{"formula": "Al3.778Bi0.222C3", "sg": "R-3m, no. 166", "case": "random-alloy phase", "xc": "DFT-HSE06", "remark": "The cell didn't keep the structure that is given, since its atoms moved up to 1.0 Å from their sites, so its values are those of a distorted form", "calculated band gap [eV]": 1.38}
{"formula": "Bi2CN2O2", "sg": "P-3m1", "case": "+2.4% biaxial strain in the (10-10) plane, other dimensions held", "xc": "DFT-PBEsol", "calculated band gap [eV]": 1.92}
{"formula": "potassium hexabromoosmate (K2OsBr6)", "sg": "C2/m, no. 12", "xc": "DFT-HSE06", "calculated band gap [eV]": 1.42}
{"formula": "ZrNiAs2", "sg": "P4/nmm, no. 129", "xc": "DFT-HSE06", "calculated band gap [eV]": 0.00}
{"formula": "C10H14LiN5O3", "sg": "P-1", "xc": "DFT-HSE06", "calculated band gap [eV]": 5.05}
{"formula": "K2AuH5", "sg": "I4mm, no. 107", "xc": "DFT-HSE06", "calculated band gap [eV]": 2.51}
{"formula": "BiAsS3", "sg": "Pmn21, no. 31", "xc": "HSE06+D3(BJ)", "calculated band gap [eV]": 1.72}
{"formula": "beta-silver metavanadate", "sg": "C2/m, no. 12", "xc": "DFT-r2SCAN", "calculated band gap [eV]": 2.16}
{"formula": "K6GaP5", "sg": "Pmmn, no. 59", "xc": "r²SCAN+rVV10", "calculated band gap [eV]": 0.33}
{"formula": "Cu2InAlO4", "sg": "P-3m1, no. 164", "xc": "DFT-HSE06", "calculated band gap [eV]": 2.11}
{"formula": "Tl3CePm2S6", "sg": "C2/m, no. 12", "xc": "DFT-HSE06", "remark": "4f levels left out", "calculated band gap [eV]": 2.30}
{"formula": "chalcopyrite zinc silicon arsenide", "sg": "I-42d, no. 122", "case": "uniaxial [001] strain of +1.2%", "xc": "B3LYP", "calculated band gap [eV]": 2.28, "experiment": "unstrained ZnSiAs2 (chalcopyrite, I-42d): band gap = 1.7 eV (298 K)"}